Formula & Symmetry & Functional & Result \\
\hline
LiInF4 & Pbcn & DFT (r2SCAN) & √⟨u²⟩ per Cartesian component for Li at 298 K 0.117 angstrom; √⟨u²⟩ per Cartesian component for In at 298 K 0.078 angstrom; √⟨u²⟩ per Cartesian component for F at 298 K 0.108 angstrom \\
cubic As₁₂Os₄Th & Im-3, #204 & DFT (r2SCAN) & √⟨u²⟩ per Cartesian component for Th at 298 K 0.115 angstrom; √⟨u²⟩ per Cartesian component for Os at 298 K 0.050 angstrom; √⟨u²⟩ per Cartesian component for As at 298 K 0.061 angstrom \\
Ag2CuMnO4 & P2/m & r²SCAN+U & √⟨u²⟩ per Cartesian component for Ag at 298 K 0.098 angstrom; √⟨u²⟩ per Cartesian component for Cu at 298 K 0.080 angstrom; √⟨u²⟩ per Cartesian component for Mn at 298 K 0.067 angstrom; √⟨u²⟩ per Cartesian component for O at 298 K 0.083 angstrom \\
tetragonal Gd₂Ge₂O₇ & P4₁2₁2, #92 & DFT (r2SCAN) & √⟨u²⟩ per Cartesian component for Gd at 298 K 0.069 angstrom; √⟨u²⟩ per Cartesian component for Ge at 298 K 0.067 angstrom; √⟨u²⟩ per Cartesian component for O at 298 K 0.093 angstrom \\
cubic InLi₂Rh & F-43m, #216 & DFT (r2SCAN) & √⟨u²⟩ per Cartesian component for Li at 298 K 0.132 angstrom; √⟨u²⟩ per Cartesian component for Rh at 298 K 0.099 angstrom; √⟨u²⟩ per Cartesian component for In at 298 K 0.101 angstrom \\
tetragonal OSZr & P4/nmm, #129 & DFT (r2SCAN) & √⟨u²⟩ per Cartesian component for Zr at 298 K 0.057 angstrom; √⟨u²⟩ per Cartesian component for O at 298 K 0.064 angstrom; √⟨u²⟩ per Cartesian component for S at 298 K 0.067 angstrom \\
monoclinic MoO₆ScSr₂ & P2₁/c, #14 & r²SCAN+U & √⟨u²⟩ per Cartesian component for Sr at 298 K 0.087 angstrom; √⟨u²⟩ per Cartesian component for Sc at 298 K 0.061 angstrom; √⟨u²⟩ per Cartesian component for Mo at 298 K 0.054 angstrom; √⟨u²⟩ per Cartesian component for O at 298 K 0.090 angstrom \\
rhombohedral FeO₈Rh₃Zn₂ & R-3m, #166 & r²SCAN+U & √⟨u²⟩ per Cartesian component for Zn at 298 K 0.075 angstrom; √⟨u²⟩ per Cartesian component for Fe at 298 K 0.073 angstrom; √⟨u²⟩ per Cartesian component for Rh at 298 K 0.055 angstrom; √⟨u²⟩ per Cartesian component for O at 298 K 0.070 angstrom \\
orthorhombic S₄SrY₂ & Pnma, #62 & DFT (r2SCAN) & √⟨u²⟩ per Cartesian component for Sr at 298 K 0.101 angstrom; √⟨u²⟩ per Cartesian component for Y at 298 K 0.086 angstrom; √⟨u²⟩ per Cartesian component for S at 298 K 0.092 angstrom \\
rhombohedral F₃Sc & R-3c, #167 & DFT (r2SCAN) & √⟨u²⟩ per Cartesian component for Sc at 298 K 0.083 angstrom; √⟨u²⟩ per Cartesian component for F at 298 K 0.144 angstrom \\
monoclinic Na₅O₆Re & C2/m, #12 & DFT (r2SCAN) & √⟨u²⟩ per Cartesian component for Na at 298 K 0.118 angstrom; √⟨u²⟩ per Cartesian component for Re at 298 K 0.066 angstrom; √⟨u²⟩ per Cartesian component for O at 298 K 0.084 angstrom \\
rhombohedral F₆KP & R-3, #148 & DFT (r2SCAN) & √⟨u²⟩ per Cartesian component for K at 298 K 0.158 angstrom; √⟨u²⟩ per Cartesian component for P at 298 K 0.126 angstrom; √⟨u²⟩ per Cartesian component for F at 298 K 0.167 angstrom \\
tetragonal BiCa₂H & P4/nmm, #129 & DFT (r2SCAN) & √⟨u²⟩ per Cartesian component for Ca at 298 K 0.107 angstrom; √⟨u²⟩ per Cartesian component for Bi at 298 K 0.096 angstrom; √⟨u²⟩ per Cartesian component for H at 298 K 0.162 angstrom \\
rhombohedral Se₃TeZn₄ & R3m, #160 & r²SCAN+rVV10 & √⟨u²⟩ per Cartesian component for Zn at 298 K 0.116 angstrom; √⟨u²⟩ per Cartesian component for Te at 298 K 0.103 angstrom; √⟨u²⟩ per Cartesian component for Se at 298 K 0.099 angstrom \\
M'-O₄TaY & - & DFT (r2SCAN) & √⟨u²⟩ per Cartesian component for Y at 298 K 0.063 angstrom; √⟨u²⟩ per Cartesian component for Ta at 298 K 0.056 angstrom; √⟨u²⟩ per Cartesian component for O at 298 K 0.076 angstrom \\
alpha-AsMn & - & DFT (r2SCAN) & √⟨u²⟩ per Cartesian component for Mn at 298 K 0.089 angstrom; √⟨u²⟩ per Cartesian component for As at 298 K 0.085 angstrom \\
triple perovskite Ba₃CoO₉Ta₂ & - & r²SCAN+U & √⟨u²⟩ per Cartesian component for Ba at 298 K 0.076 angstrom; √⟨u²⟩ per Cartesian component for Co at 298 K 0.068 angstrom; √⟨u²⟩ per Cartesian component for Ta at 298 K 0.054 angstrom; √⟨u²⟩ per Cartesian component for O at 298 K 0.083 angstrom \\
CrMnAs & P4/nmm & DFT (r2SCAN) & √⟨u²⟩ per Cartesian component for Cr at 298 K 0.090 angstrom; √⟨u²⟩ per Cartesian component for Mn at 298 K 0.104 angstrom; √⟨u²⟩ per Cartesian component for As at 298 K 0.086 angstrom \\
monoclinic B₂BeNa₂O₅ & C2/c, #15 & DFT (r2SCAN) & √⟨u²⟩ per Cartesian component for Na at 298 K 0.116 angstrom; √⟨u²⟩ per Cartesian component for Be at 298 K 0.092 angstrom; √⟨u²⟩ per Cartesian component for B at 298 K 0.088 angstrom; √⟨u²⟩ per Cartesian component for O at 298 K 0.103 angstrom \\
tetragonal AsCa₄OSb & I4mm, #107 & DFT (r2SCAN) & √⟨u²⟩ per Cartesian component for Ca at 298 K 0.103 angstrom; √⟨u²⟩ per Cartesian component for Sb at 298 K 0.088 angstrom; √⟨u²⟩ per Cartesian component for As at 298 K 0.093 angstrom; √⟨u²⟩ per Cartesian component for O at 298 K 0.093 angstrom \\
tau-MnAl & P4/mmm & DFT (r2SCAN) & √⟨u²⟩ per Cartesian component for Mn at 298 K 0.068 angstrom; √⟨u²⟩ per Cartesian component for Al at 298 K 0.071 angstrom \\
monoclinic K₂Mn₃S₄ & P2/c, #13 & DFT (r2SCAN) & √⟨u²⟩ per Cartesian component for K at 298 K 0.169 angstrom; √⟨u²⟩ per Cartesian component for Mn at 298 K 0.116 angstrom; √⟨u²⟩ per Cartesian component for S at 298 K 0.119 angstrom \\
Rb3KNa2Bi2 & P3m1 & r²SCAN+rVV10 & √⟨u²⟩ per Cartesian component for Rb at 298 K 0.179 angstrom; √⟨u²⟩ per Cartesian component for K at 298 K 0.189 angstrom; √⟨u²⟩ per Cartesian component for Na at 298 K 0.185 angstrom; √⟨u²⟩ per Cartesian component for Bi at 298 K 0.141 angstrom \\
orthorhombic ZnFeF₅·2H₂O & Imma, #74 & r²SCAN+U & √⟨u²⟩ per Cartesian component for Zn at 298 K 0.097 angstrom; √⟨u²⟩ per Cartesian component for Fe at 298 K 0.082 angstrom; √⟨u²⟩ per Cartesian component for O at 298 K 0.159 angstrom; √⟨u²⟩ per Cartesian component for H at 298 K 0.191 angstrom; √⟨u²⟩ per Cartesian component for F at 298 K 0.122 angstrom \\
orthorhombic PSc₃ & Pnma, #62 & DFT (r2SCAN) & √⟨u²⟩ per Cartesian component for Sc at 298 K 0.086 angstrom; √⟨u²⟩ per Cartesian component for P at 298 K 0.083 angstrom \\
monoclinic Ho₂O₆S & C2/c, #15 & DFT (r2SCAN) & √⟨u²⟩ per Cartesian component for Ho at 298 K 0.069 angstrom; √⟨u²⟩ per Cartesian component for S at 298 K 0.068 angstrom; √⟨u²⟩ per Cartesian component for O at 298 K 0.088 angstrom \\
yellow-phase I₃PbRb & - & r²SCAN+rVV10 & √⟨u²⟩ per Cartesian component for Rb at 298 K 0.195 angstrom; √⟨u²⟩ per Cartesian component for Pb at 298 K 0.152 angstrom; √⟨u²⟩ per Cartesian component for I at 298 K 0.166 angstrom \\
rhombohedral La₂MnNiO₆ & - & r²SCAN+U & √⟨u²⟩ per Cartesian component for La at 298 K 0.072 angstrom; √⟨u²⟩ per Cartesian component for Ni at 298 K 0.060 angstrom; √⟨u²⟩ per Cartesian component for Mn at 298 K 0.054 angstrom; √⟨u²⟩ per Cartesian component for O at 298 K 0.090 angstrom \\
monoclinic AgAuP₃ & C2/m, #12 & DFT (r2SCAN) & √⟨u²⟩ per Cartesian component for Ag at 298 K 0.145 angstrom; √⟨u²⟩ per Cartesian component for Au at 298 K 0.112 angstrom; √⟨u²⟩ per Cartesian component for P at 298 K 0.093 angstrom \\
γ-GaSe & R3m & r²SCAN+rVV10 & √⟨u²⟩ per Cartesian component for Ga at 298 K 0.108 angstrom; √⟨u²⟩ per Cartesian component for Se at 298 K 0.104 angstrom \\
monoclinic AlO₄Ta & C2/m, #12 & DFT (r2SCAN) & √⟨u²⟩ per Cartesian component for Al at 298 K 0.060 angstrom; √⟨u²⟩ per Cartesian component for Ta at 298 K 0.050 angstrom; √⟨u²⟩ per Cartesian component for O at 298 K 0.074 angstrom \\
monoclinic C₄H₈Cl₂NpO₃ & C2/c, #15 & r²SCAN+rVV10 & √⟨u²⟩ per Cartesian component for Np at 298 K 0.129 angstrom; √⟨u²⟩ per Cartesian component for H at 298 K 0.263 angstrom; √⟨u²⟩ per Cartesian component for C at 298 K 0.184 angstrom; √⟨u²⟩ per Cartesian component for O at 298 K 0.162 angstrom; √⟨u²⟩ per Cartesian component for Cl at 298 K 0.182 angstrom \\